PBE0 predicts that the (Ge_Si + S_O) complex in α-quartz silicon(IV) oxide in No. 154 has a charge-state transition level (+1/0) referenced to the VBM of 1.72 eV and an acceptor ionization energy (0/-1) of 7.24 eV. DFT-HSE06 predicts that Si on Al's site next to a vacancy of O in α-Al2O3 in R-3c (remark: Si_Al–v_O(-3) can rearrange into a lower defect; Si_Al–v_O can rearrange into a lower defect) has a charge-state transition level (-2/-3) referenced to the VBM of 7.44 eV and a charge-state transition level (-2/-3) under the CBM of 0.66 eV. DFT-HSE06 gives Si vacancy in Al4SiC4 in P63mc a charge-state transition level (+2/+1) referenced to the VBM of 1.04 eV and a charge-state transition level (+2/+1) under the CBM of 0.89 eV. r²SCAN with HSE06 band edges predicts that Al on Zn's site in SrCaZnP2 in Cmc21 has a charge-state transition level (+1/0) referenced to the VBM of 0.97 eV and a donor ionization energy (+1/0) of 0.03 eV. DFT-HSE06 predicts that H_i in stannite CdAg2GeSe4 in No. 121 has a charge-state transition level (+1/0) referenced to the VBM of 0.86 eV and a donor ionization energy (+1/0) of 0.01 eV. DD-RSH-CAM gives Ag_i in c-elemental silicon a charge-state transition level (+1/0) referenced to the VBM of 1.06 eV and a donor ionization energy (+1/0) of 0.03 eV. DFT-HSE06 predicts that Nb_U in K2UO4 (potassium monouranate) in No. 139 (remark: further charges may be stable) has a charge-state transition level (+1/-1) referenced to the VBM of 1.60 eV and a charge-state transition level (+1/-1) under the CBM of 2.32 eV. PBE0 gives the (N_O + Cu_i) complex in m-hafnium(IV) oxide (remark: N_O–Cu_i(+5) may not be converged) a charge-state transition level (+5/+4) referenced to the VBM of 1.24 eV. r²SCAN with HSE06 band edges gives F_O in SnAlSbO6 in No. 163 a charge-state transition level (+1/0) referenced to the VBM of 3.53 eV and a donor ionization energy (+1/0) of 0.03 eV. DFT-HSE06 gives V_La in LaSe2 (lanthanum diselenide) in No. 14 (remark: further charges may be stable) an acceptor ionization energy (0/-1) of 0.00 eV, a charge-state transition level (0/-1) under the CBM of 0.68 eV, a charge-state transition level (-1/-2) referenced to the VBM of 0.03 eV, a charge-state transition level (-1/-2) under the CBM of 0.65 eV, a charge-state transition level (-2/-3) referenced to the VBM of 0.06 eV and a charge-state transition level (-2/-3) under the CBM of 0.62 eV. r²SCAN with HSE06 band edges gives Vac_V in V2Zn4O9 in No. 4 (at (0.14, 0.17, 0.0), Wyckoff 2a) (remark: further charges may be stable) a charge-state transition level (+1/0) referenced to the VBM of 1.47 eV, a donor ionization energy (+1/0) of 2.52 eV, an acceptor ionization energy (0/-1) of 2.09 eV, a charge-state transition level (0/-1) under the CBM of 1.90 eV, a charge-state transition level (-1/-2) referenced to the VBM of 2.25 eV and a charge-state transition level (-1/-2) under the CBM of 1.75 eV. r²SCAN with HSE06 band edges predicts that Sc on Hf's site in Hf2(CN2)N2 in P-3m1 has a charge-state transition level (+1/-1) referenced to the VBM of 0.46 eV and a charge-state transition level (+1/-1) under the CBM of 3.09 eV. DFT-HSE06 predicts that Be vacancy in Zn3BeSe4 in P-43m (remark: further charges may be stable) has a charge-state transition level (-1/-2) referenced to the VBM of 0.75 eV and a charge-state transition level (-1/-2) under the CBM of 2.24 eV. r²SCAN+rVV10 with HSE06 band edges predicts that V_Se in Cd2Mg2Te3Se in No. 5 has a charge-state transition level (+2/0) referenced to the VBM of 0.98 eV, a charge-state transition level (+2/0) under the CBM of 1.34 eV, an acceptor ionization energy (0/-1) of 2.28 eV and a charge-state transition level (0/-1) under the CBM of 0.04 eV. r²SCAN with HSE06 band edges gives V_Sn in Sn2ZnO5 in No. 63 (remark: further charges may be stable) a charge-state transition level (+2/+1) referenced to the VBM of 0.37 eV, a charge-state transition level (+2/+1) under the CBM of 2.37 eV, a charge-state transition level (+1/0) referenced to the VBM of 0.65 eV, a donor ionization energy (+1/0) of 2.09 eV, an acceptor ionization energy (0/-1) of 1.92 eV and a charge-state transition level (0/-1) under the CBM of 0.82 eV. r²SCAN with HSE06 band edges gives Sn_Bi in BiYO3 in No. 62 a charge-state transition level (+1/-1) referenced to the VBM of 2.00 eV and a charge-state transition level (+1/-1) under the CBM of 1.94 eV. DFT-r2SCAN predicts that P_Si in hafnon (hafnium(IV) silicate) has a charge-state transition level (+1/-1) referenced to the VBM of 4.87 eV. DFT-HSE06 gives In on Ag's site in AgIn3P2Se2 in P-4m2 (remark: further charges may be stable) a charge-state transition level (+2/+1) referenced to the VBM of 0.90 eV, a charge-state transition level (+2/+1) under the CBM of 0.04 eV, a charge-state transition level (+1/0) referenced to the VBM of 0.93 eV and a donor ionization energy (+1/0) of 0.01 eV. DFT-HSE06 gives As_S in Tl3SbS3 in No. 160 a charge-state transition level (+2/+1) referenced to the VBM of 0.30 eV, a charge-state transition level (+2/+1) under the CBM of 1.63 eV, a charge-state transition level (+1/-1) referenced to the VBM of 0.88 eV and a charge-state transition level (+1/-1) under the CBM of 1.05 eV. DD-RSH-CAM gives Mg_Cd in CdMg5S6 in No. 12 (remark: further charges may be stable) a charge-state transition level (+2/0) referenced to the VBM of 0.23 eV and a charge-state transition level (+2/0) under the CBM of 3.45 eV. r²SCAN+rVV10 with HSE06 band edges gives Cl on Te's site in GaTeCl in Pnnm a charge-state transition level (+1/-1) referenced to the VBM of 1.62 eV and a charge-state transition level (+1/-1) under the CBM of 1.41 eV. DD-RSH-CAM gives Sb on Se's site in ZrSe3 in P21/m (site 2e at 0.61 0.25 0.83) a charge-state transition level (+3/+2) referenced to the VBM of 0.11 eV, a charge-state transition level (+3/+2) under the CBM of 0.99 eV, a charge-state transition level (+2/+1) referenced to the VBM of 0.19 eV, a charge-state transition level (+2/+1) under the CBM of 0.92 eV, a charge-state transition level (+1/0) referenced to the VBM of 0.44 eV and a donor ionization energy (+1/0) of 0.67 eV. DFT-HSE06 predicts that Cr on Li's site in Li4TaNb3O12 in R3 (site 3a at 0 0 0.5) (remark: further charges may be stable) has a charge-state transition level (+2/+1) referenced to the VBM of 4.41 eV and a charge-state transition level (+2/+1) under the CBM of 0.70 eV. r²SCAN+rVV10 with HSE06 band edges gives Se_Sb in BiSb3Se6 in No. 11 (2e (0.35, 0.25, 0.93)) a charge-state transition level (+1/-1) referenced to the VBM of 0.26 eV and a charge-state transition level (+1/-1) under the CBM of 0.57 eV.